Q: What does PBEsol+DMFT give for Ir6AgNi (space group P4/mmm) (at the lattice parameters of PtAgIr6)?
A: The Sommerfeld coefficient is 42.584 mJ/(mol K²).

Task: estimate the PBEsol+DMFT result for FeRe3Hf2 (space group R-3m).
Answer: Sommerfeld coefficient 31.560 mJ/(mol K²)

Q: What does r2SCAN+rVV10 give for CuTl2CsCl5 (space group I4/mcm)?
A: The energy above the convex hull is 27 meV atom⁻¹, the cohesive energy of the solid is 3.13 eV atom⁻¹, the electronic DOS g(EF) is 0.32 per eV per atom, the band value of the electronic specific heat coefficient is 6.75 mJ/(mol K²), the mass density is 5.10 g/cc and the formation energy with SOC is -1.294 eV atom⁻¹.

Q: What does r2SCAN meta-GGA give for La12Co6Te (space group Im-3)?
A: The energy above the convex hull is 82 meV atom⁻¹, the cohesive energy of the solid is 4.26 eV atom⁻¹, the electronic DOS g(EF) is 0.74 per eV per atom, the band value of the electronic specific heat coefficient is 33.4 mJ/(mol K²), the mass density is 6.61 g/cc and the formation energy with SOC is -0.168 eV atom⁻¹.

Q: What does r2SCAN, harmonic, at constant volume give for C49 ZrSi2?
A: The lattice specific heat at 298 K in the harmonic approximation (r2SCAN) is 65.4 J/(mol K).
Experimentally, ZrSi2 (Cmcm) has a heat capacity of 64.4 J/(mol K) (298 K).

Task: estimate the r2SCAN+rVV10, harmonic, at constant volume result for Ba8P5H (space group I-4) (element: H).
Answer: lattice specific heat at 298 K in the harmonic approximation (r2SCAN) 333 J/(mol K)

Task: estimate the r2SCAN meta-GGA result for Ba2Ca2Mg3 (space group Cmmm).
Answer: energy above the convex hull 95 meV atom⁻¹, cohesive energy of the solid 1.90 eV atom⁻¹, electronic DOS g(EF) 0.79 per eV per atom, band value of the electronic specific heat coefficient 13.02 mJ/(mol K²) and mass density 2.57 g/cc

Task: estimate the r2SCAN+rVV10, quasi-harmonic to first order, at constant pressure, with the electrons' part, if any result for rock-salt YBi (space group Fm-3m).
Answer: heat capacity at constant pressure at 300 K (r2SCAN) 49.6 J/(mol K)

Q: What does PET-OMAD-S (machine-learned potential) give for Al2S2Se (space group Imm2)?
A: The lowest zone-center optical phonon frequency (negative if imaginary) is 61.75 cm^-1, the average linear thermal expansion coefficient at 300 K is 13.44 ppm/K, the heat-capacity-weighted average of the mode Grüneisen parameters at 300 K is 0.861, the isobaric heat capacity at 300 K is 108.80 J/(mol K) and the entropy (298.15 K) is 133.05 J/(mol K).

Q: What does a learned potential, harmonic, at constant volume, without any electrons' part, on a structure that the potential relaxed and DFT didn't give for SnMgTe2 (space group R-3m)?
A: The constant-volume heat capacity CV at 298 K (MLIP, harmonic approximation) is 97.2 J/(mol K).

Task: estimate the r2SCAN meta-GGA result for Zn5CuPd6 (space group Cmmm).
Answer: energy above the convex hull 0.0 meV atom⁻¹, cohesive energy of the solid 3.53 eV atom⁻¹, electronic DOS g(EF) 0.22 per eV per atom, band value of the electronic specific heat coefficient 6.1 mJ/(mol K²) and mass density 10.32 g/cc

Task: estimate the r2SCAN+rVV10 result for melt-quenched amorphous B–C (5 at.% B and 95 at.% C, ρ = 3.021 g/cm³) (remark: a learned potential made the glass).
Answer: vibrational entropy S_vib at 300 K 0.473 k_B per atom and phonon zero-point energy 165 meV atom⁻¹

Task: estimate the r2SCAN+rVV10 result for HgIn4Te3 (space group P2/c).
Answer: energy above the convex hull 42 meV atom⁻¹, cohesive energy of the solid 2.65 eV atom⁻¹, electronic DOS g(EF) 0.31 per eV per atom, band value of the electronic specific heat coefficient 5.76 mJ/(mol K²), mass density 7.40 g/cc and formation energy with SOC -0.296 eV atom⁻¹

Q: What does r2SCAN meta-GGA give for YLa5N4 (space group C2/m)?
A: The energy above the convex hull is 65 meV atom⁻¹, the cohesive energy of the solid is 5.55 eV atom⁻¹, the electronic DOS g(EF) is 0.44 per eV per atom, the band value of the electronic specific heat coefficient is 10.3 mJ/(mol K²) and the mass density is 6.42 g/cc.

Task: estimate the PBEsol+DMFT result for Ru3Ti2Y (space group P4/mmm).
Answer: Sommerfeld coefficient 6.018 mJ/(mol K²)

Task: estimate the r2SCAN meta-GGA result for ZnCo9V2 (space group P4/mmm).
Answer: energy above the convex hull 80 meV atom⁻¹, cohesive energy of the solid 4.44 eV atom⁻¹, electronic DOS g(EF) 0.79 per eV per atom, band value of the electronic specific heat coefficient 22.4 mJ/(mol K²) and mass density 8.74 g/cc

Task: estimate the r2SCAN meta-GGA result for Al4ZnAu3Ca2 (space group P-4m2).
Answer: energy above the convex hull 20 meV atom⁻¹, cohesive energy of the solid 3.64 eV atom⁻¹, electronic DOS g(EF) 0.40 per eV per atom, band value of the electronic specific heat coefficient 9.3 mJ/(mol K²), mass density 7.06 g/cc and formation energy with SOC -0.637 eV atom⁻¹

Q: What does a learned potential, quasi-harmonic to first order, at constant pressure, without any electrons' part, on a structure that the potential relaxed and DFT didn't give for MgZnSn2As4 (space group I-4)?
A: The MLIP-predicted specific heat at constant pressure at 300 K is 187.2 J/(mol K).

Q: What does r2SCAN meta-GGA give for Zr4PtCu (space group I422)?
A: The energy above the convex hull is 0.0 meV atom⁻¹, the cohesive energy of the solid is 5.87 eV atom⁻¹, the electronic DOS g(EF) is 0.92 per eV per atom, the band value of the electronic specific heat coefficient is 12.96 mJ/(mol K²), the mass density is 8.79 g/cc and the formation energy with SOC is -0.480 eV atom⁻¹.

Task: estimate the r2SCAN meta-GGA result for GaMoZr2 (space group P4/mmm).
Answer: energy above the convex hull 68 meV atom⁻¹, cohesive energy of the solid 5.33 eV atom⁻¹, electronic DOS g(EF) 0.58 per eV per atom, band value of the electronic specific heat coefficient 5.44 mJ/(mol K²) and mass density 7.70 g/cc

Task: estimate the r2SCAN meta-GGA result for Tl2Na5O5 (space group C2/m).
Answer: energy above the convex hull 69 meV atom⁻¹, cohesive energy of the solid 3.19 eV atom⁻¹, electronic DOS g(EF) 0.10 per eV per atom, band value of the electronic specific heat coefficient 2.8 mJ/(mol K²), mass density 5.71 g/cc and formation energy with SOC -1.197 eV atom⁻¹

Q: What does r2SCAN meta-GGA give for CuScY2 (space group Imm2)?
A: The energy above the convex hull is 80 meV atom⁻¹, the cohesive energy of the solid is 4.10 eV atom⁻¹, the electronic DOS g(EF) is 1.11 per eV per atom, the band value of the electronic specific heat coefficient is 10.48 mJ/(mol K²) and the mass density is 4.77 g/cc.

Q: What does PBEsol+DMFT give for Mn3Fe3Co2Ni2 (space group P4mm) (-2.25% biaxial strain in the (001) plane)?
A: The Sommerfeld coefficient is 99.56 mJ/(mol K²).

Task: estimate the r2SCAN meta-GGA result for PtRhTiSc (space group F-43m).
Answer: energy above the convex hull 117 meV atom⁻¹, cohesive energy of the solid 5.91 eV atom⁻¹, electronic DOS g(EF) 0.95 per eV per atom, band value of the electronic specific heat coefficient 9.00 mJ/(mol K²), mass density 10.02 g/cc and formation energy with SOC -0.943 eV atom⁻¹